DFT results

When Ag2HgSnS4 [Ama2] is calculated with SevenNet-l3i5 (machine-learned potential), the cell volume V (32 atoms) is 819.8 Å³ and the volume per atom is 25.62 Å³.
We ran LDA on rock-salt TiN [Fm-3m] and found that its unit-cell volume (Z = 4) is 72.71 Å³.
We ran HSE06 on AgTlSe2 [R-3m] and found that its unit cell volume (hexagonal axes) is 278.8 Å³ and its number of atoms in the cell is 12.
When CuPt-ordered GaAlAs2 is calculated with r2SCAN, the cell volume V (hexagonal axes) is 273.8 Å³ and the number of atoms in the cell is 12.
We ran TM on WNi2Si2 [I4/mmm] and found that its conventional cell volume is 122.0 Å³, its number of formula units Z is 2 and its volume per atom is 12.20 Å³.
We ran r2SCAN on Zr3GeO8 [I-42m] and found that its volume of the conventional unit cell is 264.0 Å³ and its number of atoms in the cell is 24.
We ran BEEF-vdW on KRbSe [F-43m] and found that its volume of the unit cell is 516.6 Å³ and its number of formula units Z is 4.
We ran r²SCAN+rVV10 on La2MgPdO6 [P21/c] and found that its unit-cell volume is 244.2 Å³ and its number of formula units Z is 2.
When Zr7Ta8GaC16 [P-1] is calculated with r2SCAN, the unit-cell volume is 380.2 Å³ and the number of formula units Z is 1.
When Li2Pd3B [P4_332] is calculated with BEEF-vdW, the unit cell volume (24 atoms) is 323.8 Å³.
When α-LiAlO2 is calculated with rigid-ion Morse (force field), the unit-cell volume (hexagonal axes) is 95.34 Å³ and the number of formula units Z is 3.
When Sr6AlFeO2 [Fm-3m] is calculated with LDA (remark: doubtful), the unit cell volume (Z = 4) is 977.9 Å³.
We ran PET-OMat-S (machine-learned potential) on K3P [P6/mmm] and found that its unit cell volume is 190.3 Å³, its number of formula units Z is 1 and its volume per atom is 47.58 Å³.
We ran r2SCAN on CdSiN2 [I-42d] and found that its unit cell volume (16 atoms) is 188.2 Å³.
We ran r²SCAN+rVV10 on SrTaCN [P4/nmm] and found that its volume of the conventional unit cell is 127.8 Å³ and its number of formula units Z is 2.
We ran r2SCAN on Mn7OsIr2Ga2 [I-4m2] and found that its cell volume V (24 atoms) is 333.6 Å³.
When Cs4Sc4NbP7S28 [P1] is calculated with HSEsol, the conventional cell volume is 1162 Å³ and the number of formula units Z is 1.
When MnCoAl [P4_2/mnm] is calculated with r2SCAN, the unit cell volume (36 atoms) is 453.6 Å³ and the volume per atom is 12.60 Å³.
We ran r²SCAN+D3(BJ) on Li2NaInCl6 [R3] and found that its volume of the unit cell (hexagonal axes) is 644.6 Å³, its number of atoms in the cell is 30 and its volume per atom is 21.49 Å³.
We ran vdW-DF on Ba2SrAg3O6 [C2/m] and found that its cell volume V (Z = 2) is 417.7 Å³.
When Y6Co2Pt [Immm] is calculated with r2SCAN, the cell volume (36 atoms) is 864.7 Å³ and the volume per atom is 24.02 Å³.
When Pd3P2S8 [P-3m1] is calculated with LDA, the conventional cell volume is 274.7 Å³ and the number of formula units Z is 1.
When MoTe2 [P31m] is calculated with r²SCAN+rVV10, the cell volume V is 234.2 Å³ and the number of formula units Z is 3.
We ran PBE on NbMnGe4 [C2/m] and found that its unit-cell volume (Z = 2) is 186.1 Å³.
When Ba3Pb3Ti5GeO18 [Cm] is calculated with r2SCAN, the cell volume (60 atoms) is 784.2 Å³.
We ran r2SCAN on SbSO [I4/mmm] and found that its unit cell volume is 209.7 Å³ and its number of formula units Z is 4.
When PdNi [P4/nmm] is calculated with PET-OMat-S (machine-learned potential), the volume of the unit cell is 52.44 Å³ and the number of atoms in the cell is 4.
When BaAg2Cl8 [I422] is calculated with r²SCAN+rVV10, the unit cell volume is 616.2 Å³ and the number of formula units Z is 2.
When EuBiW2O9 [Pnma] is calculated with HSEsol, the volume of the conventional unit cell is 711.9 Å³ and the number of atoms in the cell is 52.
We ran PBEsol on Nb2AlN3 [C2/m] and found that its volume of the unit cell (24 atoms) is 235.0 Å³.
We ran PBEsol on LuCuNI [P3m1] and found that its unit cell volume (Z = 1) is 77.35 Å³.
We ran BEEF-vdW on MoIr2Ga [P4/mmm] and found that its volume of the unit cell is 58.87 Å³ and its number of formula units Z is 1.